First-principles data

fluorite CaF₂(111)/rhombohedral CaCO₃(0001) interface by r²SCAN+rVV10 => work of separation W_sep 0.721 J m⁻², shortest distance across the interface 2.23 Å, interface dipole (ID) -0.0621 eV
hexagonal Ni₃N(0001)/hexagonal TlInS₂(0001) interface by r²SCAN+rVV10 (remark: this method failed a lab check: work of separation) => work of separation W_sep 0.98 J m⁻²
orthorhombic Ag₂GeS₃(100)/monoclinic HfO₂(111̄) interface by r²SCAN+rVV10 => work of separation W_sep 0.444 J m⁻², shortest distance across the interface 2.34 Å, interface dipole (ID) 0.355 eV
monoclinic TaSb₂(001)/orthorhombic NiGe(001) interface, lattice match 2 by r²SCAN+rVV10 => work of separation W_sep 2.63 J m⁻², shortest distance across the interface 2.50 Å, work function of TaSb₂ minus that of NiGe -0.866 eV
orthorhombic ScGe(111)/TiO₂(110) (P4₂/mnm) interface by r²SCAN+rVV10 (remark: this method failed a lab check: work of separation) => work of separation W_sep 1.38 J m⁻²
hexagonal LiPd(101̄1)/zircon-type YVO₄(100) interface by r²SCAN+rVV10 (remark: this method failed a lab check: work of separation) => work of separation W_sep 1.03 J m⁻²
cubic CdSe(110)/cubic Rb₂O(110) interface, lattice match 2 by r²SCAN+rVV10 => work of separation W_sep 0.785 J m⁻², shortest distance across the interface 2.08 Å, interface dipole (ID) 2.35 eV
tetragonal ZnCN₂(110)/hexagonal WS₂(0001) interface by r²SCAN+rVV10 => work of separation W_sep 0.294 J m⁻², shortest distance across the interface 3.06 Å, interface dipole (ID) 0.0992 eV
A-type Nd₂O₃(011̄1)/trigonal La₂O₃(011̄1) interface by r²SCAN+rVV10 => work of separation W_sep 2.08 J m⁻², shortest distance across the interface 2.32 Å, interface dipole (ID) 0.151 eV
interface between Ir(111) and corundum-structured Al₂O₃(0001) by r²SCAN+rVV10 (remark: this method failed a lab check: a work of adhesion's change between two substrates) => work of separation W_sep 1.11 J m⁻², work of adhesion (limited to the metal's work of cohesion) 1.11 J m⁻², equilibrium contact angle 128 deg
hexagonal NaO(101̄0)/cubic Si(110) interface by r²SCAN+rVV10 => work of separation W_sep 3.34 J m⁻², shortest distance across the interface 1.63 Å, interface dipole (ID) -3.28 eV
hexagonal CuScO₂(112̄0)/tetragonal Ga₂AsP(100) [zincblende (110)] interface by r²SCAN+rVV10 => work of separation W_sep 1.00 J m⁻², shortest distance across the interface 2.01 Å, interface dipole (ID) -1.81 eV
cubic LaMg₂(100)/tetragonal LaOBr(001) interface by r²SCAN+rVV10 (remark: this method failed a lab check: work of separation) => work of separation W_sep 0.34 J m⁻²
tetragonal PbClF(001)/SiC(110) (F4̄3m) interface by r²SCAN+rVV10 => work of separation W_sep 0.47 J m⁻², shortest distance across the interface 2.22 Å, interface dipole (ID) -0.24 eV
cubic TiC(100)/rock-salt NdSb(100) interface, lattice match 2 by r²SCAN+rVV10 => work of separation W_sep 1.56 J m⁻², shortest distance across the interface 2.24 Å, work function of TiC minus that of NdSb 0.718 eV
interface between Fe(110) and NaF(110) by r²SCAN+rVV10 (remark: this method failed a lab check: a work of adhesion's change between two substrates) => work of separation W_sep 0.85 J m⁻², work of adhesion (limited to the metal's work of cohesion) 0.85 J m⁻², equilibrium contact angle 134 deg
orthorhombic Sr₂Ta₂O₇(010)/monoclinic Sb₂AsS₂(201̄) interface by r²SCAN+rVV10 => work of separation W_sep 0.51 J m⁻², shortest distance across the interface 2.99 Å, interface dipole (ID) 0.49 eV
hexagonal Hf(0001)/monoclinic AlGa₃N₄(010) [wurtzite (11-20)] interface by r²SCAN+rVV10 (remark: this method failed a lab check: work of separation) => work of separation W_sep 3.15 J m⁻²
Pnma TiSi(001) on Pnnm FeP2(010) by r²SCAN+rVV10 (remark: this method failed a lab check: work of separation) => work of separation W_sep 2.17 J m⁻²
Pm-3m HfRu(100) on P4/nmm WO3(001) by r²SCAN+rVV10 (remark: this method failed a lab check: work of separation) => work of separation W_sep 2.66 J m⁻²
orthorhombic LaRh(010)/tetragonal WSi₂(001) interface by r²SCAN+rVV10 => work of separation W_sep 2.83 J m⁻², shortest distance across the interface 2.27 Å, work function of LaRh minus that of WSi₂ -1.76 eV
orthorhombic RuP₂(010)/tetragonal CuInSe₂(103) interface by r²SCAN+rVV10 => work of separation W_sep 1.10 J m⁻², shortest distance across the interface 2.21 Å, interface dipole (ID) 0.210 eV
TiN(001) on TaSi2(11−21) (C40 structure) by r²SCAN+rVV10 => work of separation W_sep 2.06 J m⁻², work of adhesion (limited to the metal's work of cohesion) 2.06 J m⁻², equilibrium contact angle 81 deg, vertical distance across the interface 2.05 Å
P63/mmc Nb4AlC3(0001) on Fm-3m MnSe(100) by r²SCAN+rVV10 (remark: this method failed a lab check: work of separation) => work of separation W_sep 2.23 J m⁻²
orthorhombic BaTiO₃(010)/hexagonal CaP(101̄0) interface by r²SCAN+rVV10 => work of separation W_sep 1.21 J m⁻², shortest distance across the interface 1.67 Å, interface dipole (ID) 1.14 eV
hexagonal GaN(112̄0)/HfO₂(011) (Pbca) interface by r²SCAN+rVV10 => work of separation W_sep 1.60 J m⁻², shortest distance across the interface 1.88 Å, interface dipole (ID) 0.62 eV
Re(0001) on ZrO2(210) (polar orthorhombic hafnia structure) by r²SCAN+rVV10 (remark: this method failed a lab check: a work of adhesion's change between two substrates) => work of separation W_sep 1.81 J m⁻², work of adhesion (limited to the metal's work of cohesion) 1.81 J m⁻², equilibrium contact angle 116 deg
cubic KMgF₃(100)/orthorhombic Sr₂Nb₂O₇(010) interface, lattice match 2 by r²SCAN+rVV10 => work of separation W_sep 1.02 J m⁻², shortest distance across the interface 2.08 Å, interface dipole (ID) 0.0880 eV
monoclinic Gd₃BiO₃(201̄)/rhombohedral KSmS₂(0001) interface by r²SCAN+rVV10 => work of separation W_sep 0.19 J m⁻², shortest distance across the interface 3.49 Å, interface dipole (ID) 1.26 eV
interface between Na(110) and TaN-ended Ta₂N(101̄1) by r²SCAN+rVV10 => work of separation W_sep 1.16 J m⁻², work of adhesion (limited to the metal's work of cohesion) 0.53 J m⁻², equilibrium contact angle 0 deg, vertical distance across the interface 2.12 Å
P-3m1 ZrTe2(0001) on I4/mmm MoSi2(110) by r²SCAN+rVV10 => work of separation W_sep 0.908 J m⁻², shortest distance across the interface 2.74 Å, work function of ZrTe₂ minus that of MoSi₂ 0.807 eV
fcc Pt(110)/cubic ZnSe(110) interface by r²SCAN+rVV10 (remark: this method failed a lab check: work of separation) => work of separation W_sep 2.09 J m⁻²